We ran r2SCAN with HSE06 band edges on crystalline Ti<sub>3</sub>Pt on a-HfSiO<sub>4</sub> (remark: a learned potential made the glass; doubtful) and found that its Schottky barrier height for holes is 4.663 eV.
When Co3In2Ge2 in C2/m is calculated with r²SCAN, the Co 3d orbital occupancy per atom is 8.0, the mean energy of the filled cobalt 3d states measured from the Fermi level is -1.81 eV, the In 5s orbital occupancy per atom is 1.2, the mean energy of the filled indium 5s states measured from the Fermi level is -5.91 eV, the In 5p orbital occupancy per atom is 2.1 and the mean energy of the filled indium 5p states measured from the Fermi level is -3.66 eV.
We ran r2SCAN+rVV10 on Cs2TlInCl6 in Fm-3m and found that its ΔE<sub>hull</sub> is 18 meV/atom, its cohesion energy is 3.27 eV/atom, its ρ<sub>calc</sub> is 4.00 g/cc and its formation enthalpy with spin-orbit coupling is -1.805 eV/atom.
We ran r²SCAN on CeCu2P2 in P-3m1 and found that its ΔE<sub>f</sub> is -0.86 eV/atom.
We ran r2SCAN with HSE06 band edges on Br on S's site in InS in Pnnm (in the growth that favours it most) (remark: further charges may be stable) and found that its ΔE<sub>f</sub>(q = +1) with the Fermi energy at the VBM is -0.89 eV.
We ran r2SCAN+rVV10 on CsTl2U3S8 in Cm and found that its EFG tensor eigenvalue V<sub>zz</sub> for Cs is -9.67 ×10²¹ V/m², its Cs-site field-gradient asymmetry parameter is 0.42, its abs(C<sub>Q</sub>) for Cs is 0.802 MHz and its Cs NQR frequency ν<sub>NQR</sub> (highest line) is 0.169 MHz.
When Mg<sub>3</sub>ZnV<sub>8</sub>O<sub>16</sub> in No. 5 is calculated with r2SCAN+U shifted to the HSE06 gap, the static refractive index n(0) is 2.10, the high-frequency relative permittivity is 4.40, the RI at 589 nm is 2.21, the long-wavelength Δn is 0.103, the 589 nm birefringence is 0.159 and the Abbe number is 8.5.
We ran PBEsol+DMFT on Ta<sub>5</sub>Cu in No. 65 and found that its largest screened d-shell local moment in the paramagnetic phase is 0.009 μB, its maximum equal-time d-shell moment is 0.493 μB and its mass enhancement m*/m is 1.001.
We ran r2SCAN+rVV10 shifted to the HSE06 gap on C12H16Cl2N4Ni in P21/c and found that its static refractive index n(0) is 1.75, its high-frequency relative permittivity is 3.05, its RI at 589 nm is 1.78, its long-wavelength Δn is 0.169, its 589 nm birefringence is 0.187 and its Abbe number is 31.
When InSbTe3 in R3m is calculated with r2SCAN + SOC (remark: The undoped crystal's own electrons and holes change the coefficient by 10 μV/K or more up to 10¹⁹ per cm³ at 300 K, up to 10²⁰ at 600 K and up to 10²⁰ at 900 K, and the second set's often at heavier doping and lower temperature too. Those values, of which some even have their sign reversed, hang on the overlap, and on giving electrons and holes the same relaxation time. r2SCAN can close a real gap. HSE06 gives these bands a gap of 0.12 eV), the intrinsic Seebeck coefficient along the a axis at room temperature is -57 μV K⁻¹, the intrinsic Seebeck coefficient along the a axis at 600 K is -62 μV K⁻¹, the intrinsic Seebeck coefficient along the a axis at 900 K is -46 μV K⁻¹, the c-axis Seebeck coefficient α<sub>c</sub> (undoped, T = 300 K) is -107 μV K⁻¹, the c-axis Seebeck coefficient α<sub>c</sub> (undoped, T = 600 K) is -130 μV K⁻¹ and the c-axis Seebeck coefficient α<sub>c</sub> (undoped, T = 900 K) is -124 μV K⁻¹.
We ran r2SCAN+rVV10 on cubic potassium bismuthide and found that its bulk modulus is 14 GPa.
When GdO(IO3) in Pca21 is calculated with HSE06, the calculated VBM–CBM gap is 3.93 eV.
We ran r²SCAN on Sc<sub>2</sub>ZrAlC in No. 123 and found that its bulk modulus is 118 GPa.
When CaTiN<sub>2</sub>(100) surface in No. 59 (CaTiN<sub>2</sub>-terminated, with CaTiN<sub>2</sub> beneath) is calculated with r²SCAN, the perpendicular relaxation of the outermost calcium atoms away from the slab's central plane is -0.29 angstrom and the perpendicular relaxation of the outermost titanium atoms away from the slab's central plane is -0.02 angstrom.
When InSbSe<sub>2</sub> in No. 166 is calculated with r2SCAN+rVV10, the elastic shear modulus is 24 GPa and the elastic modulus (E) is 61 GPa.
We ran PBEsol on SnGe<sub>7</sub>C<sub>2</sub> in No. 119 (ε<sub>biax</sub> = +2% in the (100) plane) (remark: without LO-TO splitting) and found that its top zone-centre optical mode is 480 1/cm.
We ran r²SCAN on BiSc<sub>2</sub>NpO<sub>8</sub> in No. 65 and found that its ΔE<sub>f</sub> is -2.84 eV/atom.
When BaRh<sub>2</sub>In<sub>9</sub> in No. 191 is calculated with r²SCAN, the reflectivity for light of wavelength 450 nm is 60 %, the reflectivity for light of wavelength 550 nm is 65 %, the reflectivity for light of wavelength 633 nm is 64 % and the reflectivity for light of wavelength 650 nm is 64 %.
We ran r2SCAN+rVV10 on Bi<sub>2</sub>Te in No. 141 and found that its plasma frequency is 4.15 eV, its v<sub>F</sub>,rms is 8.68 ×10⁵ m/s, its product of resistivity and mean free path is 26.8 ×10⁻¹⁶ Ω m², its lowest free-carrier plasma energy is 3.89 eV, its highest plasma frequency ω<sub>p</sub> in any direction is 4.27 eV and its resistivity scaling figure of merit ρλ for the best axis is 25.6 ×10⁻¹⁶ Ω m².
When AgCd2InS4 in I-42m is calculated with r2SCAN+rVV10, the a-axis CTE at room temperature is 4.6 ppm/K, the thermal expansion coefficient along the b axis at room temperature is 4.6 ppm/K and the coefficient of thermal expansion (CTE) in the c direction at room temperature is 0.1 ppm/K.
When Y<sub>2</sub>Hf<sub>2</sub>Ir<sub>3</sub> in No. 166 is calculated with r²SCAN, the cell volume per atom is 20.9 Å3/atom.
We ran r2SCAN+SOC on Hf2WSi2Ge in Cmmm and found that its DOS within ~0.2 eV of E<sub>F</sub> is 0.533 states/eV per atom.
When Ba<sub>2</sub>Sb<sub>4</sub>SiS<sub>10</sub> in No. 135 is calculated with r2SCAN+rVV10, the electron effective mass is 0.50 m0.
We ran r2SCAN+U on TlAgPuCl<sub>6</sub> in No. 163 and found that its ΔE<sub>hull</sub> is 20 meV/atom and its ρ<sub>calc</sub> is 4.41 g/cc.